Calculated properties

compound, space group, system, method, remark, result
Cu1 Ge1 S7 Y3, P63, H at an interstitial site, HSE, -, transition level above valence band (+1/-1) 1.53 eV; transition level below conduction band (+1/-1) 1.33 eV
CaCo2O4, Pnma, interstitial Ca, HSE, further charges may be stable, transition level above valence band (+2/+1) 1.13 eV; transition level below conduction band (+2/+1) 2.42 eV
ordered ZnTe0.5Se0.5, Cm, "substitutional Al impurity at the Zn site, site 2a at 0 0 0", r2SCAN+rVV10 with HSE06 band edges, -, transition level above valence band (+1/0) 2.08 eV; transition level below conduction band (+1/0) 0.02 eV
N3 W1 Y1, C2/c, interstitial N, HSE, further charges may be stable, transition level above valence band (-1/-3) 3.01 eV; transition level below conduction band (-1/-3) 0.36 eV
low-temperature monoclinic bismuth(III) phosphate, -, "substitutional S impurity at the O site, site 4e at 0.18 0.51 0.24", HSE, further charges may be stable, transition level above valence band (+4/+2) 1.47 eV; transition level below conduction band (+4/+2) 3.85 eV; transition level above valence band (+2/0) 1.67 eV; transition level below conduction band (+2/0) 3.66 eV; transition level above valence band (0/-4) 4.94 eV; transition level below conduction band (0/-4) 0.39 eV
BaAl2(P2O7)2, P-1, "O vacancy, site 2i at 0.07 0.68 0.26", HSE, further charges may be stable, transition level above valence band (+2/0) 2.55 eV; transition level below conduction band (+2/0) 4.92 eV; transition level above valence band (0/-2) 6.78 eV; transition level below conduction band (0/-2) 0.69 eV
monoclinic ZrO2, P21/c, Y on Zr's site, PBE0, the host may rearrange around Y_Zr(+1), transition level above valence band (+1/0) 0.68 eV
hafnon (hafnium orthosilicate), -, substitutional B impurity at the Si site next to a substitutional N impurity at the O site, r²SCAN, B_Si–N_O(+4) has rearranged away from the named sites, transition level above valence band (+4/+3) 0.11 eV
m-hafnium dioxide, -, substitutional Ba impurity at the Hf site next to a substitutional Sn impurity at the Hf site, HSE, some electrons of Ba_Hf–Sn_Hf(-4) may be the host's own; the host may rearrange around Ba_Hf–Sn_Hf(-4), transition level above valence band (-2/-4) 4.96 eV; transition level below conduction band (-2/-4) 0.73 eV
Cu1 F1 Se1 Sr1, P4/nmm, substitutional Cr impurity at the Cu site, HSE, -, transition level above valence band (+1/0) 0.55 eV; transition level below conduction band (+1/0) 1.93 eV
CdAlAsSe, R3m, Si on Al's site, r2SCAN+rVV10 with HSE06 band edges, -, transition level above valence band (+1/0) 1.99 eV; transition level below conduction band (+1/0) 0.02 eV
Ba2 Ca1 F6, Immm, "substitutional O impurity at the F site, site 8l at 0 0.23 0.15", r2SCAN with HSE06 band edges, -, transition level above valence band (0/-1) 4.07 eV; transition level below conduction band (0/-1) 4.59 eV
pentacene, P21, missing H atom, HSE, -, transition level above valence band (0/-1) 2.53 eV; transition level below conduction band (0/-1) 0.43 eV
ordered GaSb0.5P0.5, I-42d, P-on-Ga antisite defect, r2SCAN with HSE06 band edges, -, transition level above valence band (-1/-2) 1.37 eV; transition level below conduction band (-1/-2) 0.23 eV
Cu1 Nb1 S3, Pnma, "substitutional N impurity at the S site, site 4c at 0.28 0.25 0.4", HSE, further charges may be stable, transition level above valence band (+1/-1) 0.17 eV; transition level below conduction band (+1/-1) 0.84 eV
ordered Cd0.5Zn0.5Se, I-42d, missing Se atom, HSE, further charges may be stable, transition level above valence band (+2/0) 1.12 eV; transition level below conduction band (+2/0) 0.78 eV
Mg3V2O8, R-3m, interstitial O, HSE, further charges may be stable, transition level above valence band (+2/+1) 0.84 eV; transition level below conduction band (+2/+1) 4.14 eV; transition level above valence band (+1/0) 1.61 eV; transition level below conduction band (+1/0) 3.36 eV; transition level above valence band (0/-2) 3.87 eV; transition level below conduction band (0/-2) 1.11 eV
CaIn2O4, Fd-3m, Mg on In's site, r2SCAN with HSE06 band edges, further charges may be stable, transition level above valence band (0/-1) 1.19 eV; transition level below conduction band (0/-1) 2.37 eV
chalcopyrite ZnSiSb2, -, Sb-on-Si antisite defect, r2SCAN+rVV10 with HSE06 band edges, further charges may be stable, transition level above valence band (+1/0) 0.76 eV; transition level below conduction band (+1/0) 0.42 eV
InGaZnO4, P2/m, "Li on Zn's site next to a vacancy of Zn, an ordered alloy", HSE, -, transition level above valence band (-2/-3) 1.81 eV; transition level below conduction band (-2/-3) 1.18 eV
Ga1 La2 N3, C2/c, interstitial N, r2SCAN with HSE06 band edges, further charges may be stable, transition level above valence band (+3/+1) 0.97 eV; transition level below conduction band (+3/+1) 1.66 eV; transition level above valence band (+1/-1) 1.06 eV; transition level below conduction band (+1/-1) 1.57 eV; transition level above valence band (-1/-3) 2.41 eV; transition level below conduction band (-1/-3) 0.21 eV
Ca1 O6 Te1 Ti1, P312, missing Ca atom, HSE, -, transition level above valence band (+2/-2) 1.57 eV; transition level below conduction band (+2/-2) 2.73 eV
Cs2NaErCl6, Fm-3m, Na vacancy, HSE, further charges may be stable; 4f levels left out, transition level above valence band (+1/-1) 1.05 eV; transition level below conduction band (+1/-1) 5.67 eV
As1 Cu1 O4, C2/m, substitutional Co impurity at the Cu site, HSE, further charges may be stable, transition level above valence band (+1/0) 0.08 eV; transition level below conduction band (+1/0) 2.07 eV
strontium metaborate, Pbcn, substitutional Ge impurity at the B site, r2SCAN with HSE06 band edges, further charges may be stable, transition level above valence band (+1/-1) 3.21 eV; transition level below conduction band (+1/-1) 3.62 eV
C1 F1 N2 Y1, P21/m, substitutional Zr impurity at the Y site, HSE, -, transition level above valence band (+1/0) 3.24 eV; transition level below conduction band (+1/0) 1.31 eV
orthorhombic silicon monophosphide, -, "missing Si atom, site 4a at 0 0.2 0.44", HSE, further charges may be stable, transition level above valence band (0/-1) 1.32 eV; transition level below conduction band (0/-1) 0.56 eV; transition level above valence band (-1/-2) 1.38 eV; transition level below conduction band (-1/-2) 0.50 eV
B6 Ba2 Mg1 O12, R-3, substitutional Li impurity at the Mg site, HSE, further charges may be stable, transition level above valence band (0/-1) 0.77 eV; transition level below conduction band (0/-1) 6.42 eV